{"formula": "BaIn2", "sg": "Imma", "xc": "HSE06", "unit cell volume [Å³]": 391.0, "number of formula units Z": 4, "volume per atom [Å³]": 32.58}
{"formula": "Cd₃Zn₂Se₄Te", "sg": "R3m, No. 160", "xc": "PBEsol", "conventional cell volume (hexagonal axes) [Å³]": 806.3, "number of formula units Z": 3}
{"formula": "Ca₄BiTeSBr", "sg": "I4̄m2, No. 119", "xc": "MACE-MPA-0 (machine-learned potential)", "cell volume (Z = 2) [Å³]": 485.4, "volume per atom [Å³]": 30.34}
{"formula": "CsPt2Se3", "sg": "R-3m", "xc": "BLYP", "cell volume (hexagonal axes) [Å³]": 1118, "number of formula units Z": 6}
{"formula": "Mg₂Cd₃Te₅", "sg": "R3m, No. 160", "xc": "PBEsol", "cell volume V (hexagonal axes) [Å³]": 1017, "number of formula units Z": 3, "volume per atom [Å³]": 33.88}
{"formula": "Nb2Ti2BiSb", "sg": "I4mm", "xc": "PBEsol", "conventional cell volume (Z = 2) [Å³]": 236.4}
{"formula": "HfMo2Se8", "sg": "P-3m1", "xc": "r2SCAN+D3(BJ)", "unit cell volume [Å³]": 311.5, "number of atoms in the cell": 11}
{"formula": "Sc₄AlInSi₄", "sg": "P4/m, No. 83", "xc": "PBEsol", "unit-cell volume [Å³]": 175.9, "number of formula units Z": 1, "volume per atom [Å³]": 17.59}
{"formula": "Gd₇CoSc₈O₁₆", "sg": "R3̄m, No. 166", "xc": "HSE06", "unit cell volume (hexagonal axes, 96 atoms) [Å³]": 1630}
{"formula": "Zr₃NbN₄", "sg": "Pm3̄m, No. 221", "xc": "SevenNet-0 (machine-learned potential)", "cell volume V [Å³]": 96.51, "number of formula units Z": 1, "volume per atom [Å³]": 12.06}
{"formula": "Ga₂PSb", "sg": "P3m1, No. 156", "xc": "PBEsol", "cell volume V [Å³]": 96.68, "number of formula units Z": 1}
{"formula": "AlVC₂", "sg": "R3m, No. 160", "xc": "PBEsol", "unit-cell volume (hexagonal axes) [Å³]": 140.6, "number of formula units Z": 3, "volume per atom [Å³]": 11.72}
{"formula": "Sr₂PdSe", "sg": "R3̄m, No. 166", "xc": "MACE-MPA-0 (machine-learned potential)", "cell volume (hexagonal axes, Z = 3) [Å³]": 377.4}
{"formula": "K₄Sc₁₄S₂₁", "sg": "C2/m, No. 12", "xc": "PBEsol", "unit cell volume [Å³]": 1710, "number of formula units Z": 2}
{"formula": "YSc₂Sb₃", "sg": "Immm, No. 71", "xc": "PBE", "volume of the unit cell (12 atoms) [Å³]": 324.2, "volume per atom [Å³]": 27.02}
{"formula": "Zr₃Nb₂MnGe₃", "sg": "Pmmn, No. 59", "xc": "r2SCAN", "unit-cell volume (Z = 2) [Å³]": 327.8}
{"formula": "Cd2ZnSe3", "sg": "Cc", "xc": "SevenNet-0 (machine-learned potential)", "volume of the conventional unit cell (Z = 4) [Å³]": 664.4, "volume per atom [Å³]": 27.68}
{"formula": "neodymium(III) tungstate", "sg": "C2/c, No. 15", "xc": "HSE06", "unit-cell volume (68 atoms) [Å³]": 1001, "volume per atom [Å³]": 14.72}
{"formula": "ZrNbGe", "sg": "I4/mmm, No. 139", "xc": "HSE06", "unit cell volume (Z = 4) [Å³]": 221.5, "volume per atom [Å³]": 18.46}
{"formula": "potassium metaantimonate", "sg": "Fd3̄m, No. 227", "xc": "r2SCAN", "volume of the conventional unit cell [Å³]": 1158, "number of formula units Z": 16}
{"formula": "MgFeO₂", "sg": "R3̄m, No. 166", "xc": "PBEsol", "unit cell volume (hexagonal axes, 12 atoms) [Å³]": 112.9, "volume per atom [Å³]": 9.406}
{"formula": "Mn₂Fe₂Co", "sg": "R3̄m, No. 166", "xc": "r2SCAN", "unit-cell volume (hexagonal axes) [Å³]": 152.0, "number of atoms in the cell": 15}
{"formula": "La₅SbSe₄", "sg": "I4/mmm, No. 139", "xc": "r2SCAN+rVV10", "unit cell volume (Z = 2) [Å³]": 590.2, "volume per atom [Å³]": 29.51}
{"formula": "Pb2TiSnO6", "sg": "Pmm2", "xc": "PBEsol", "conventional cell volume [Å³]": 131.1, "number of atoms in the cell": 10}
{"formula": "ZnAl", "sg": "R3̄m, No. 166", "xc": "r2SCAN", "unit cell volume (hexagonal axes) [Å³]": 182.5, "number of atoms in the cell": 12}
{"formula": "ordered Al₀.₅Ga₀.₅PTe₃Se", "sg": "P1, No. 1", "xc": "r2SCAN+D3(BJ)-ATM", "cell volume V (12 atoms) [Å³]": 372.4}
{"formula": "SrLu₂HfO₆", "sg": "R3, No. 146", "xc": "r2SCAN", "unit-cell volume (hexagonal axes, Z = 3) [Å³]": 416.4}
{"formula": "Cd₃SeC₃", "sg": "P6̄m2, No. 187", "xc": "optB88-vdW", "cell volume V [Å³]": 121.0, "number of atoms in the cell": 7}
{"formula": "PdSiSe", "sg": "Pca2₁, No. 29", "xc": "PET-MAD-S 1.6 (machine-learned potential)", "unit cell volume (Z = 4) [Å³]": 215.9}
{"formula": "Sn₃Zn₃As₄", "sg": "P4̄2m, No. 111", "xc": "PET-OMat-S (machine-learned potential)", "volume of the conventional unit cell [Å³]": 263.9, "number of formula units Z": 1}
{"formula": "body-centered cubic molybdenum", "xc": "r2SCAN", "cell volume (2 atoms) [Å³]": 31.28, "volume per atom [Å³]": 15.64}
{"formula": "Ba₂SiF₈", "sg": "C2/m, No. 12", "xc": "SCAN+rVV10", "volume of the unit cell (22 atoms) [Å³]": 355.2}